We ran r2SCAN meta-GGA on Tb3SbO7 [Cmcm] and found that its average vibrational frequency of the terbium atoms is 134 1/cm, its average vibrational frequency of the antimony atoms is 251 1/cm and its average vibrational frequency of the oxygen atoms is 431 1/cm. When Ag$_{4}$CsCl$_{7}$ [Immm] is calculated with r2SCAN+rVV10, the mean phonon frequency is 118 1/cm, the Debye temperature θ$_{D}$ from the average phonon frequency is 227 K, the largest phonon DOS gap is 53 1/cm, the ZPE is 22.0 meV per atom and the specific heat at constant volume at 298 K is 0.356 kJ/(kg K). When Zn3(AsO4)2·8H2O [C2/m] is calculated with r2SCAN+rVV10, the average vibrational frequency of the zinc atoms is 170 1/cm, the average vibrational frequency of the hydrogen atoms is 1694 1/cm, the average vibrational frequency of the arsenic atoms is 326 1/cm and the average vibrational frequency of the oxygen atoms is 436 1/cm. We ran r2SCAN+rVV10 on YbCsS$_{2}$ [R$\bar{3}$m] and found that its mean phonon frequency is 148 1/cm, its Debye temperature θ$_{D}$ from the average phonon frequency is 284 K, its largest phonon DOS gap is 66 1/cm, its ZPE is 27.5 meV per atom and its specific heat at constant volume at 298 K is 0.256 kJ/(kg K). When Bi$_{2}$Sb$_{2}$Te$_{3}$Se$_{3}$ [R3m] is calculated with r2SCAN+rVV10, the average vibrational frequency of the bismuth atoms is 72 1/cm, the average vibrational frequency of the antimony atoms is 94 1/cm, the average vibrational frequency of the tellurium atoms is 96 1/cm and the average vibrational frequency of the selenium atoms is 114 1/cm. When W$_{2}$ZnCuO$_{8}$ [P1] is calculated with r2SCAN meta-GGA, the average vibrational frequency of the copper atoms is 193 1/cm, the average vibrational frequency of the zinc atoms is 168 1/cm, the average vibrational frequency of the tungsten atoms is 194 1/cm and the average vibrational frequency of the oxygen atoms is 476 1/cm. When SnZnO$_{2}$ [C2/m] is calculated with r2SCAN meta-GGA, the average vibrational frequency of the zinc atoms is 177 1/cm, the average vibrational frequency of the tin atoms is 128 1/cm and the average vibrational frequency of the oxygen atoms is 392 1/cm. We ran r2SCAN+rVV10 on TaAgCaS$_{4}$ [Cmcm] and found that its average vibrational frequency of the silver atoms is 68 1/cm, its average vibrational frequency of the calcium atoms is 174 1/cm, its average vibrational frequency of the tantalum atoms is 146 1/cm and its average vibrational frequency of the sulfur atoms is 237 1/cm. We ran r2SCAN meta-GGA on La$_{4}$SiO$_{8}$ [Pnma] and found that its average vibrational frequency of the lanthanum atoms is 141 1/cm, its average vibrational frequency of the silicon atoms is 563 1/cm and its average vibrational frequency of the oxygen atoms is 394 1/cm. When MnRb$_{3}$H$_{5}$ [I4/mcm] is calculated with r2SCAN meta-GGA, the average vibrational frequency of the rubidium atoms is 65 1/cm, the average vibrational frequency of the manganese atoms is 130 1/cm and the average vibrational frequency of the hydrogen atoms is 715 1/cm. When Gd2ZnO4 [C2/m] is calculated with r2SCAN meta-GGA, the average vibrational frequency of the gadolinium atoms is 143 1/cm, the average vibrational frequency of the zinc atoms is 165 1/cm and the average vibrational frequency of the oxygen atoms is 396 1/cm. We ran r2SCAN meta-GGA on ZrSc$_{3}$Li$_{3}$Se$_{8}$ [R$\bar{3}$m] and found that its average vibrational frequency of the lithium atoms is 194 1/cm, its average vibrational frequency of the scandium atoms is 196 1/cm, its average vibrational frequency of the zirconium atoms is 144 1/cm and its average vibrational frequency of the selenium atoms is 139 1/cm.